Crystal, Space group, Functional, Remark, Result
wurtzite silicon carbide, -, r2SCAN+rVV10, -, conventional cell volume 41.24 Å³; number of formula units Z 2
LaMoB₄, No. 65, r2SCAN+rVV10, -, conventional cell volume (Z = 4) 277.2 Å³; volume per atom 11.55 Å³
RbCuMnS₂, No. 119, CHGNet 0.3.0 (machine-learned potential), -, cell volume 220.5 Å³; number of formula units Z 2; volume per atom 22.05 Å³
AuUTe₂, No. 156, DFT-PBE, -, cell volume 128.2 Å³; number of formula units Z 1
W₃B₂, No. 127, PET-OMat-S (machine-learned potential), -, cell volume V 116.5 Å³; number of formula units Z 2; volume per atom 11.65 Å³
antifluorite magnesium silicide, -, PW91, -, unit cell volume 257.1 Å³; number of formula units Z 4
TaCo₄Al₃, No. 139, r2SCAN+rVV10, -, volume of the unit cell (Z = 2) 194.0 Å³
Ca3NiAl3Sn2, P-62m, DFT-r2SCAN, -, cell volume (Z = 1) 199.8 Å³; volume per atom 22.20 Å³
Al₃GaN₄, No. 221, DFT (LDA), -, unit cell volume 67.19 Å³; number of atoms in the cell 8
Cd2HgSeTe2, Imm2, PBEsol+D3(BJ), -, cell volume 377.7 Å³; number of formula units Z 2; volume per atom 31.48 Å³
lutetium monosulfide, No. 186, r2SCAN+D3(BJ), -, unit-cell volume (4 atoms) 101.6 Å³; volume per atom 25.40 Å³
Ba₃Al₂Pb₂, No. 71, PET-MAD-S 1.6 (machine-learned potential), -, unit cell volume (14 atoms) 517.0 Å³
zirconium oxide, No. 137, rigid-ion Morse (force field), doubtful, conventional cell volume 66.03 Å³; number of atoms in the cell 6
YAuZn, No. 62, DFT-r2SCAN, -, cell volume 243.8 Å³; number of formula units Z 4
Nb14IrGa, Cmmm, DFT-r2SCAN, -, cell volume (Z = 2) 561.0 Å³
RhTe3, C2/m, r2SCAN+D4, -, unit cell volume (16 atoms) 429.6 Å³
CaMgGe, No. 194, HISS, -, unit cell volume 141.3 Å³; number of formula units Z 2
Ni2Cu3Al2, R3m, PET-OMat-S (machine-learned potential), -, cell volume (hexagonal axes) 259.5 Å³; number of formula units Z 3
tetragonal germanium oxide, -, PET-OMat-S (machine-learned potential), -, volume of the unit cell 58.57 Å³; number of formula units Z 2
Rh₂Cd₃AuZn₆, No. 107, PET-OMat-S (machine-learned potential), -, unit cell volume 396.5 Å³; number of formula units Z 2
CdZn₄S₃Te₂, No. 160, DFT-HSE06, -, "volume of the conventional unit cell (hexagonal axes, 30 atoms) 736.8 Å³"
Ti7FeN2, Fm-3m, DFT-HSE06, not the ground state; doubtful, unit cell volume (40 atoms) 557.4 Å³
KSbO3, R-3, DFT-PBE, -, "cell volume V (hexagonal axes, 30 atoms) 483.1 Å³"
Sc₃Zn₃O, No. 227, DFT-r2SCAN, -, cell volume 1709 Å³; number of atoms in the cell 112; volume per atom 15.26 Å³